Crystal; Space group; Functional; Result
Cs₂F₅Ni; P4/mmm, #123; r²SCAN+U; "principal EFG component V_zz at the Cs site 13.0 ×10²¹ V/m²; asymmetry parameter η of the Cs EFG tensor 0.55; magnitude of e²qQ/h at the Cs site 1.08 MHz; highest zero-field quadrupole resonance frequency of the Cs nuclei 0.224 MHz; principal EFG component V_zz at the Ni site -8.85 ×10²¹ V/m²; asymmetry parameter η of the Ni EFG tensor 0.00"
BaI₈TcTl₂; P1̄, #2; r²SCAN+rVV10; "principal EFG component V_zz at the Tl site -5.73 ×10²¹ V/m²; asymmetry parameter η of the Tl EFG tensor 0.66; principal EFG component V_zz at the Ba site -10.5 ×10²¹ V/m²; asymmetry parameter η of the Ba EFG tensor 0.87; magnitude of e²qQ/h at the Ba site 60.2 MHz; highest zero-field quadrupole resonance frequency of the Ba nuclei 33.7 MHz"
Cl₆SnV; P3̄1c, #163; r²SCAN+U+rVV10; "principal EFG component V_zz at the Sn site 1.32 ×10²¹ V/m²; asymmetry parameter η of the Sn EFG tensor 0.09; principal EFG component V_zz at the V site 0.32 ×10²¹ V/m²; asymmetry parameter η of the V EFG tensor 0.06; magnitude of e²qQ/h at the V site 0.406 MHz; highest zero-field quadrupole resonance frequency of the V nuclei 0.087 MHz"
Y3TeBr7; Cm; r²SCAN+rVV10; "principal EFG component V_zz at the Te site 2.10 ×10²¹ V/m²; asymmetry parameter η of the Te EFG tensor 0.43"
Ba₂Ir₃RhSn₄; P4̄m2, #115; r2SCAN meta-GGA; "principal EFG component V_zz at the Ba site 2.75 ×10²¹ V/m²; asymmetry parameter η of the Ba EFG tensor 0.65; magnitude of e²qQ/h at the Ba site 15.7 MHz; highest zero-field quadrupole resonance frequency of the Ba nuclei 8.38 MHz; asymmetry parameter η of the Rh EFG tensor 0.00"
C6H10FNO4; P-1; r²SCAN+rVV10; "principal EFG component V_zz at the N site -5.55 ×10²¹ V/m²; asymmetry parameter η of the N EFG tensor 0.49; magnitude of e²qQ/h at the N site 2.74 MHz; highest zero-field quadrupole resonance frequency of the N nuclei 2.40 MHz; principal EFG component V_zz at the F site 29.0 ×10²¹ V/m²; asymmetry parameter η of the F EFG tensor 0.04"
Ce₂Rb₃Se₆Y; C2/m, #12; r²SCAN+rVV10; "principal EFG component V_zz at the Y site 1.22 ×10²¹ V/m²; asymmetry parameter η of the Y EFG tensor 0.07"
FeIrRu₂; Pnma, #62; r2SCAN meta-GGA; "principal EFG component V_zz at the Fe site -0.82 ×10²¹ V/m²; asymmetry parameter η of the Fe EFG tensor 0.72"
YCu2Si2; I4/mmm; r2SCAN meta-GGA; "principal EFG component V_zz at the Si site 1.14 ×10²¹ V/m²; asymmetry parameter η of the Si EFG tensor 0.00"
BrI₂Rb₅S; Cmcm, #63; r²SCAN+rVV10; "principal EFG component V_zz at the S site 1.26 ×10²¹ V/m²; asymmetry parameter η of the S EFG tensor 0.81; magnitude of e²qQ/h at the S site 2.11 MHz; highest zero-field quadrupole resonance frequency of the S nuclei 1.17 MHz; principal EFG component V_zz at the I site -3.00 ×10²¹ V/m²; asymmetry parameter η of the I EFG tensor 0.54"
Pd4Si; Fdd2; r2SCAN meta-GGA; "principal EFG component V_zz at the Si site -1.53 ×10²¹ V/m²; asymmetry parameter η of the Si EFG tensor 0.30"
CdCsGdS₃; Cmcm, #63; r²SCAN+rVV10; "principal EFG component V_zz at the Cs site 6.12 ×10²¹ V/m²; asymmetry parameter η of the Cs EFG tensor 0.24; magnitude of e²qQ/h at the Cs site 0.508 MHz; highest zero-field quadrupole resonance frequency of the Cs nuclei 0.108 MHz; principal EFG component V_zz at the Gd site 7.84 ×10²¹ V/m²; asymmetry parameter η of the Gd EFG tensor 0.80"
K2MgHF3; Immm; r2SCAN meta-GGA; "principal EFG component V_zz at the K site -0.45 ×10²¹ V/m²; asymmetry parameter η of the K EFG tensor 0.29; magnitude of e²qQ/h at the K site 0.663 MHz; highest zero-field quadrupole resonance frequency of the K nuclei 0.336 MHz; principal EFG component V_zz at the Mg site -0.35 ×10²¹ V/m²; asymmetry parameter η of the Mg EFG tensor 0.54"
P₂RaTc₂; I4/mmm, #139; r2SCAN meta-GGA; "principal EFG component V_zz at the Ra site -31.5 ×10²¹ V/m²; asymmetry parameter η of the Ra EFG tensor 0.00; principal EFG component V_zz at the Tc site 9.92 ×10²¹ V/m²; asymmetry parameter η of the Tc EFG tensor 0.00; magnitude of e²qQ/h at the Tc site 30.9 MHz; highest zero-field quadrupole resonance frequency of the Tc nuclei 5.16 MHz"
AgAu₅Sc₆; Cmmm, #65; r2SCAN meta-GGA; "principal EFG component V_zz at the Ag site 2.50 ×10²¹ V/m²; asymmetry parameter η of the Ag EFG tensor 0.53"
As₂Ba₂NRu₂; C2/m, #12; r2SCAN meta-GGA; "principal EFG component V_zz at the Ba site 4.11 ×10²¹ V/m²; asymmetry parameter η of the Ba EFG tensor 0.54; magnitude of e²qQ/h at the Ba site 23.5 MHz; highest zero-field quadrupole resonance frequency of the Ba nuclei 12.3 MHz; principal EFG component V_zz at the Ru site 2.32 ×10²¹ V/m²; asymmetry parameter η of the Ru EFG tensor 0.24"
Ba2PdAl7; P-4m2; r2SCAN meta-GGA; "principal EFG component V_zz at the Ba site -1.89 ×10²¹ V/m²; asymmetry parameter η of the Ba EFG tensor 0.41; magnitude of e²qQ/h at the Ba site 10.8 MHz; highest zero-field quadrupole resonance frequency of the Ba nuclei 5.56 MHz; principal EFG component V_zz at the Pd site 1.50 ×10²¹ V/m²; asymmetry parameter η of the Pd EFG tensor 0.00"
Hf2TiNi4As4; Pm; r2SCAN meta-GGA; "principal EFG component V_zz at the Ti site -3.44 ×10²¹ V/m²; asymmetry parameter η of the Ti EFG tensor 0.93; magnitude of e²qQ/h at the Ti site 20.6 MHz; highest zero-field quadrupole resonance frequency of the Ti nuclei 3.99 MHz"
K₂NpO₆Ta; Fm3̄m, #225; r²SCAN+U; "principal EFG component V_zz at the K site 0.093 ×10²¹ V/m²; asymmetry parameter η of the K EFG tensor 0.00; magnitude of e²qQ/h at the K site 0.136 MHz; highest zero-field quadrupole resonance frequency of the K nuclei 0.068 MHz; principal EFG component V_zz at the Ta site 0.81 ×10²¹ V/m²; asymmetry parameter η of the Ta EFG tensor 0.00"
Na2AgInBr6; R3; r²SCAN+rVV10; "principal EFG component V_zz at the Ag site 0.45 ×10²¹ V/m²; asymmetry parameter η of the Ag EFG tensor 0.00; principal EFG component V_zz at the In site -0.069 ×10²¹ V/m²; asymmetry parameter η of the In EFG tensor 0.00; magnitude of e²qQ/h at the In site 1.28 MHz; highest zero-field quadrupole resonance frequency of the In nuclei 0.214 MHz"
CsF₆NaSi; P312, #149; r2SCAN meta-GGA; "principal EFG component V_zz at the Cs site -9.87 ×10²¹ V/m²; asymmetry parameter η of the Cs EFG tensor 0.00; magnitude of e²qQ/h at the Cs site 0.818 MHz; highest zero-field quadrupole resonance frequency of the Cs nuclei 0.175 MHz; principal EFG component V_zz at the Na site 1.18 ×10²¹ V/m²; asymmetry parameter η of the Na EFG tensor 0.00"
AgBiRb₂; Cmcm, #63; r²SCAN+rVV10; "principal EFG component V_zz at the Bi site -23.4 ×10²¹ V/m²; asymmetry parameter η of the Bi EFG tensor 0.89; magnitude of e²qQ/h at the Bi site 239 MHz; highest zero-field quadrupole resonance frequency of the Bi nuclei 37.2 MHz"
Y2TiRh2; C2/c; r2SCAN meta-GGA; "principal EFG component V_zz at the Rh site 12.9 ×10²¹ V/m²; asymmetry parameter η of the Rh EFG tensor 0.49"
C₁₁H₁₂Cl₂N₂OS₂; P1̄, #2; r²SCAN+rVV10; "principal EFG component V_zz at the O site -15.1 ×10²¹ V/m²; asymmetry parameter η of the O EFG tensor 0.24; magnitude of e²qQ/h at the O site 9.32 MHz; highest zero-field quadrupole resonance frequency of the O nuclei 2.76 MHz"